r2SCAN run on UIrGe (Pnma, no. 62) finished: field gradient Vzz (Ge) = 6.61 ×10²¹ V/m², field gradient's asymmetry (Ge) = 0.08, quadrupole coupling size (Ge) = 31.3 MHz, highest NQR line (Ge) = 5.22 MHz
r2SCAN run on Y3NiRh (P21/m) finished: field gradient Vzz (Ni) = -2.34 ×10²¹ V/m², field gradient's asymmetry (Ni) = 0.96, quadrupole coupling size (Ni) = 9.17 MHz, highest NQR line (Ni) = 5.24 MHz, field gradient Vzz (Rh) = -7.57 ×10²¹ V/m², field gradient's asymmetry (Rh) = 0.73
r²SCAN with spin–orbit coupling run on CaZnF4 (I41/a, no. 88), p-type conduction (remark: The holes are so heavy that they may hop rather than move in bands, which the calculation assumes) finished: Seebeck coefficient at 300 K (doping 1e+18 per cm³) = 860 μV/K, Seebeck coefficient at 300 K (doping 1e+19 per cm³) = 662 μV/K, Seebeck coefficient at 300 K (doping 1e+20 per cm³) = 463 μV/K, Seebeck coefficient at 300 K (doping 1e+21 per cm³) = 263 μV/K
r²SCAN with spin–orbit coupling run on LaFeBN (P4/nmm, no. 129) finished: orbital moments (spins along c, La) = -0.002 μB, orbital moments (spins along c, Fe) = 0.041 μB, orbital moments (spins along a, Fe) = 0.046 μB
r2SCAN run on CsBaB3O6 (P321, no. 150) finished: volume = 15.5 Å³ per atom
r²SCAN+rVV10 run on Ge5Te62Se33 glass (at.%) (remark: a learned potential made the glass; this method failed its lab check; its conductivities tend to be low) finished: Allen-Feldman thermal conductivity at 300 K = 0.135 W/(m K), thermal diffusivity at 300 K = 0.114 mm²/s
r²SCAN+rVV10 run on VS3 (P21/m), at 600 K finished: cubic forces at classical thermal displacements percent of harmonic = 23, four phonon percent of heat carrying phonons scattering = 19, tunnelling percent of conductivity = 6
r2SCAN run on NdMg2Ag (Fm-3m) finished: permittivity at 633 nm (ε1) = 3.2, permittivity at 633 nm (ε2) = 13
r²SCAN with HSE06 band edges run on interface between Sn3Pt and amorphous HfSiO4 (remark: a learned potential made the glass; doubtful) finished: hole barrier = 4.184 eV
r²SCAN with HSE06 band edges run on Al3O3N (R-3m), Cr on Al's site, site 9d at 0.5 0 0.5, in the growth that favours it most (remark: further charges may be stable) finished: formation energy with Fermi level at valence band top (charge +3) = -0.30 eV, formation energy with Fermi level at valence band top (charge +2) = -1.23 eV, formation energy with Fermi level at valence band top (charge +1) = -0.95 eV, formation energy with Fermi level at valence band top (charge 0) = 0.64 eV, formation energy with Fermi level at valence band top (charge -1) = 5.81 eV
HISS run on SrPdSb (P63/mmc, no. 194), (11-20)-oriented surface, 4.5-Å-thick slab finished: density of states within about 0.4 eV of the Fermi level = 0.623 states/eV per atom
r2SCAN run on KSi2BO6 (P212121) finished: electrons per atom (filled shells, K 3p) = 6.0, band centre from the valence band top (filled shells, K 3p) = -10.93 eV, electrons per atom (filled shells, Si 3p) = 0.9, band centre from the valence band top (filled shells, Si 3p) = -4.82 eV, electrons per atom (filled shells, B 2p) = 1.1, band centre from the valence band top (filled shells, B 2p) = -5.45 eV